Na2LiBi (P63/mmc, no. 194) by r2SCAN+rVV10 => mean electron effective mass 0.09 m_e
K3CaMn2Cl9 (P-3m1) by r2SCAN+U+rVV10 => mean electron effective mass 5.90 m_e
ZnMnSnO4 (Imma, no. 74) by r2SCAN+U => mean electron effective mass 0.28 m_e
Cs2Sc2TiS6 (C2/m) by r2SCAN+rVV10 => mean electron effective mass 1.40 m_e
C-type lutetium oxide by r2SCAN => mean electron effective mass 0.45 m_e
Rb2UI4Cl2 (C2/m, no. 12) by r2SCAN+U => mean electron effective mass 18.00 m_e
Cd4PbS4Se (R3m) by PBEsol => mean electron effective mass 0.21 m_e
RhC6N6H3 (P-31m, no. 162), under biaxial strain of -1.2% in the (0001) plane by PBEsol (remark: doubtful) => mean electron effective mass 1.97 m_e
K5BrCl4 (R-3m, no. 166) by r2SCAN+rVV10 => mean electron effective mass 0.44 m_e
K3Ir2O6 (R-3) by r2SCAN => mean electron effective mass 3.00 m_e
Bi7Nb3O18 (P1, no. 1) by r2SCAN => mean electron effective mass 2.60 m_e
MgIn2SnN4 (I-42m, no. 121) by r2SCAN+D3(BJ)-ATM => mean electron effective mass 0.09 m_e
Cs2PaS3 (C2/m, no. 12) by r2SCAN+rVV10 => mean electron effective mass 3.90 m_e
Zn2GaSbO6 (R3, no. 146) by r2SCAN => mean electron effective mass 0.25 m_e
CuSn2TeS3 (R-3m, no. 166) by r2SCAN+rVV10 => mean electron effective mass 0.97 m_e
In2Se5 (Cc, no. 9) by r2SCAN+rVV10 => mean electron effective mass 0.35 m_e
YScIn2N4 (R-3m) by MVS => mean electron effective mass 0.59 m_e
Sr3GeO (Imma, no. 74) by r2SCAN+rVV10 => mean electron effective mass 0.21 m_e
CsK2BO3 (Pmmn, no. 59) by r2SCAN => mean electron effective mass 0.48 m_e
C12H15ClN2OS (P-1) by r2SCAN+rVV10 => mean electron effective mass 7.60 m_e
Si2H4O2SSe (Pc, no. 7) by HSE06+D3 (remark: doubtful: the k-points may have missed a band edge, or a crossing of bands) => mean electron effective mass 1.15 m_e
CdBe4Te5 (I-4m2) by r2SCAN+rVV10 => mean electron effective mass 0.43 m_e
CsRb2Au3 (P4/mmm, no. 123) by r2SCAN (remark: doubtful) => mean electron effective mass 0.26 m_e
Ba4Hf3O10 (I4/mmm, no. 139), -3% strain applied along the [001] axis by PBEsol => mean electron effective mass 0.48 m_e
RbLiTeCl6 (P312) by r2SCAN+D3(BJ) => mean electron effective mass 1.66 m_e
Zn2GeSiN4 (I-4, no. 82) by PBEsol => mean electron effective mass 0.25 m_e
C7BrF4N (Pna21, no. 33) by r2SCAN+D3(BJ)+SOC => mean electron effective mass 3.14 m_e
C28H34CdN6O10 (P-1, no. 2) by r2SCAN+rVV10 => mean electron effective mass 23.00 m_e
K6O(AsO4)Cl (F-43m) by r2SCAN => mean electron effective mass 0.50 m_e
KTmTe2 (R-3m) by r2SCAN+rVV10 => mean electron effective mass 0.47 m_e
NaLiWO4 (I-4, no. 82), with the lattice vectors of NaLiCrO4 by PBEsol (remark: doubtful) => mean electron effective mass 1.75 m_e
Ba6Lu2Mo3O18 (R-3m, no. 166) by r2SCAN => mean electron effective mass 2.10 m_e